DFT results

- Ca2Ni4GaP3 [P-4m2]: DFT (r2SCAN) energy above the convex hull 42 meV atom⁻¹, cohesive energy E_c 4.39 eV atom⁻¹, density of states at the Fermi level 0.57 per eV per atom, bare Sommerfeld coefficient 13.4 mJ/(mol K²), density 5.45 g/cm^3
- Mg14FeSn [Amm2]: DFT (r2SCAN) energy above the convex hull 100 meV atom⁻¹, cohesive energy E_c 1.94 eV atom⁻¹, density of states at the Fermi level 0.39 per eV per atom, bare Sommerfeld coefficient 14.9 mJ/(mol K²), density 2.47 g/cm^3, formation energy E_f calculated with spin–orbit coupling (SOC) 0.051 eV atom⁻¹
- SrAgGa3 [Cmcm]: DFT (r2SCAN) energy above the convex hull 0.0 meV atom⁻¹, cohesive energy E_c 3.06 eV atom⁻¹, density of states at the Fermi level 0.32 per eV per atom, bare Sommerfeld coefficient 3.80 mJ/(mol K²), density 6.31 g/cm^3
- Ca3Ni2PdPt6 [R-3m]: DFT (r2SCAN) energy above the convex hull 30 meV atom⁻¹, cohesive energy E_c 5.22 eV atom⁻¹, density of states at the Fermi level 0.45 per eV per atom, bare Sommerfeld coefficient 12.8 mJ/(mol K²), density 11.93 g/cm^3, formation energy E_f calculated with spin–orbit coupling (SOC) -0.724 eV atom⁻¹
- Y6SbP2Te3 [C2/m]: r2SCAN+rVV10 energy above the convex hull 19 meV atom⁻¹, cohesive energy E_c 5.34 eV atom⁻¹, density of states at the Fermi level 0.29 per eV per atom, bare Sommerfeld coefficient 8.3 mJ/(mol K²), density 5.65 g/cm^3, formation energy E_f calculated with spin–orbit coupling (SOC) -1.711 eV atom⁻¹
- RhIrZnGe [F-43m]: DFT (r2SCAN) energy above the convex hull 74 meV atom⁻¹, cohesive energy E_c 4.84 eV atom⁻¹, density of states at the Fermi level 0.44 per eV per atom, bare Sommerfeld coefficient 4.16 mJ/(mol K²), density 13.19 g/cm^3, formation energy E_f calculated with spin–orbit coupling (SOC) -0.351 eV atom⁻¹
- VNi6Al3 [P21/m]: DFT (r2SCAN) energy above the convex hull 52 meV atom⁻¹, cohesive energy E_c 4.78 eV atom⁻¹, density of states at the Fermi level 0.57 per eV per atom, bare Sommerfeld coefficient 13.4 mJ/(mol K²), density 7.01 g/cm^3
- LaZn11Ga [C2/m]: DFT (r2SCAN) energy above the convex hull 57 meV atom⁻¹, cohesive energy E_c 1.97 eV atom⁻¹, density of states at the Fermi level 0.23 per eV per atom, bare Sommerfeld coefficient 7.0 mJ/(mol K²), density 7.45 g/cm^3
- Zr5Mn4In [P4/mmm]: DFT (r2SCAN) energy above the convex hull 124 meV atom⁻¹, cohesive energy E_c 4.47 eV atom⁻¹, density of states at the Fermi level 0.69 per eV per atom, bare Sommerfeld coefficient 16.2 mJ/(mol K²), density 6.67 g/cm^3
- Fe5Ni4 [I4/mmm]: DFT (r2SCAN) energy above the convex hull 68 meV atom⁻¹, cohesive energy E_c 4.69 eV atom⁻¹, density of states at the Fermi level 0.75 per eV per atom, bare Sommerfeld coefficient 15.84 mJ/(mol K²), density 8.38 g/cm^3
- TaCoNi14 [Amm2]: DFT (r2SCAN) energy above the convex hull 86 meV atom⁻¹, cohesive energy E_c 4.87 eV atom⁻¹, density of states at the Fermi level 1.16 per eV per atom, bare Sommerfeld coefficient 43.7 mJ/(mol K²), density 10.05 g/cm^3, formation energy E_f calculated with spin–orbit coupling (SOC) -0.005 eV atom⁻¹
- Sc5N4 [R-3m]: DFT (r2SCAN) energy above the convex hull 16 meV atom⁻¹, cohesive energy E_c 6.31 eV atom⁻¹, density of states at the Fermi level 0.28 per eV per atom, bare Sommerfeld coefficient 5.94 mJ/(mol K²), density 4.01 g/cm^3
- CrRhO4 [Cmmm]: r2SCAN+U energy above the convex hull 4 meV atom⁻¹, density of states at the Fermi level 0.19 per eV per atom, bare Sommerfeld coefficient 2.70 mJ/(mol K²), density 6.08 g/cm^3
- Ti2FeNi [Fm-3m]: DFT (r2SCAN) energy above the convex hull 49 meV atom⁻¹, cohesive energy E_c 4.94 eV atom⁻¹, density of states at the Fermi level 1.13 per eV per atom, bare Sommerfeld coefficient 10.64 mJ/(mol K²), density 6.54 g/cm^3
- Ca4Pd4As3 [C2/c]: DFT (r2SCAN) energy above the convex hull 10 meV atom⁻¹, cohesive energy E_c 4.05 eV atom⁻¹, density of states at the Fermi level 0.30 per eV per atom, bare Sommerfeld coefficient 7.9 mJ/(mol K²), density 6.07 g/cm^3
- Pu7GeCl12 [R-3]: r2SCAN+U energy above the convex hull 0.0 meV atom⁻¹, density of states at the Fermi level 0.61 per eV per atom, bare Sommerfeld coefficient 28.8 mJ/(mol K²), density 5.52 g/cm^3, N(E_F) including spin-orbit coupling 0.64 per eV per atom
- Sc3Au4Zn [P4/mmm]: DFT (r2SCAN) energy above the convex hull 67 meV atom⁻¹, cohesive energy E_c 4.13 eV atom⁻¹, density of states at the Fermi level 0.46 per eV per atom, bare Sommerfeld coefficient 8.72 mJ/(mol K²), density 11.13 g/cm^3, formation energy E_f calculated with spin–orbit coupling (SOC) -0.750 eV atom⁻¹
- HfTiAs2 [P-6m2]: DFT (r2SCAN) energy above the convex hull 3 meV atom⁻¹, cohesive energy E_c 5.30 eV atom⁻¹, density of states at the Fermi level 0.39 per eV per atom, bare Sommerfeld coefficient 3.72 mJ/(mol K²), density 8.43 g/cm^3, formation energy E_f calculated with spin–orbit coupling (SOC) -1.103 eV atom⁻¹
- Y2Pt2Ga [C2/c]: DFT (r2SCAN) energy above the convex hull 66 meV atom⁻¹, cohesive energy E_c 5.68 eV atom⁻¹, density of states at the Fermi level 0.57 per eV per atom, bare Sommerfeld coefficient 6.70 mJ/(mol K²), density 10.31 g/cm^3, formation energy E_f calculated with spin–orbit coupling (SOC) -1.182 eV atom⁻¹
- Ag2MgGaTe4 [I-4]: r2SCAN+rVV10 energy above the convex hull 78 meV atom⁻¹, cohesive energy E_c 3.00 eV atom⁻¹, density of states at the Fermi level 0.70 per eV per atom, bare Sommerfeld coefficient 13.20 mJ/(mol K²), density 5.47 g/cm^3, formation energy E_f calculated with spin–orbit coupling (SOC) -0.351 eV atom⁻¹
- Y8Sn5Bi [I-4]: DFT (r2SCAN) energy above the convex hull 22 meV atom⁻¹, cohesive energy E_c 4.58 eV atom⁻¹, density of states at the Fermi level 0.65 per eV per atom, bare Sommerfeld coefficient 21.6 mJ/(mol K²), density 6.22 g/cm^3, formation energy E_f calculated with spin–orbit coupling (SOC) -0.893 eV atom⁻¹
- Ni7Si2Sb [I4/mmm]: DFT (r2SCAN) energy above the convex hull 102 meV atom⁻¹, cohesive energy E_c 4.74 eV atom⁻¹, density of states at the Fermi level 0.48 per eV per atom, bare Sommerfeld coefficient 11.4 mJ/(mol K²), density 7.96 g/cm^3, formation energy E_f calculated with spin–orbit coupling (SOC) -0.296 eV atom⁻¹
- LaPt3Zn2 [P6/mmm]: DFT (r2SCAN) energy above the convex hull 0.0 meV atom⁻¹, cohesive energy E_c 4.91 eV atom⁻¹, density of states at the Fermi level 0.39 per eV per atom, bare Sommerfeld coefficient 5.52 mJ/(mol K²), density 13.17 g/cm^3, formation energy E_f calculated with spin–orbit coupling (SOC) -0.907 eV atom⁻¹
- YScRuAg [P4mm]: DFT (r2SCAN) energy above the convex hull 17 meV atom⁻¹, cohesive energy E_c 4.78 eV atom⁻¹, density of states at the Fermi level 0.53 per eV per atom, bare Sommerfeld coefficient 4.96 mJ/(mol K²), density 7.15 g/cm^3
- Rb9O2 [P21/m]: r2SCAN+rVV10 energy above the convex hull 0.0 meV atom⁻¹, cohesive energy E_c 1.83 eV atom⁻¹, density of states at the Fermi level 0.35 per eV per atom, bare Sommerfeld coefficient 9.0 mJ/(mol K²), density 2.03 g/cm^3 [lab value: density 2.009 g/cm³ (single crystal)]
- YScSeS [R3m]: DFT (r2SCAN) energy above the convex hull 56 meV atom⁻¹, cohesive energy E_c 5.44 eV atom⁻¹, density of states at the Fermi level 0.14 per eV per atom, bare Sommerfeld coefficient 1.32 mJ/(mol K²), density 4.86 g/cm^3
- Zr6NbAu [I4/mmm]: DFT (r2SCAN) energy above the convex hull 103 meV atom⁻¹, cohesive energy E_c 5.58 eV atom⁻¹, density of states at the Fermi level 1.07 per eV per atom, bare Sommerfeld coefficient 20.16 mJ/(mol K²), density 8.10 g/cm^3, formation energy E_f calculated with spin–orbit coupling (SOC) -0.096 eV atom⁻¹
- Sc2Zn3In3 [Pmmm]: DFT (r2SCAN) energy above the convex hull 26 meV atom⁻¹, cohesive energy E_c 2.82 eV atom⁻¹, density of states at the Fermi level 0.42 per eV per atom, bare Sommerfeld coefficient 8.00 mJ/(mol K²), density 6.78 g/cm^3
- MgMnPdAu [F-43m]: DFT (r2SCAN) energy above the convex hull 49 meV atom⁻¹, cohesive energy E_c 3.64 eV atom⁻¹, density of states at the Fermi level 0.28 per eV per atom, bare Sommerfeld coefficient 2.64 mJ/(mol K²), density 9.86 g/cm^3, formation energy E_f calculated with spin–orbit coupling (SOC) -0.537 eV atom⁻¹
- MgRh3Ga2 [P-3m1]: DFT (r2SCAN) energy above the convex hull 0.0 meV atom⁻¹, cohesive energy E_c 4.73 eV atom⁻¹, density of states at the Fermi level 0.21 per eV per atom, bare Sommerfeld coefficient 2.88 mJ/(mol K²), density 9.52 g/cm^3
- PbNiAtO6 [P312]: r2SCAN+U energy above the convex hull 93 meV atom⁻¹, density of states at the Fermi level 0.13 per eV per atom, bare Sommerfeld coefficient 2.79 mJ/(mol K²), density 8.29 g/cm^3, formation energy E_f calculated with spin–orbit coupling (SOC) -0.626 eV atom⁻¹
- ordered Sr0.75Ca0.25Zn [P4/mmm]: DFT (r2SCAN) energy above the convex hull 45 meV atom⁻¹, cohesive energy E_c 1.84 eV atom⁻¹, density of states at the Fermi level 0.67 per eV per atom, bare Sommerfeld coefficient 3.18 mJ/(mol K²), density 4.18 g/cm^3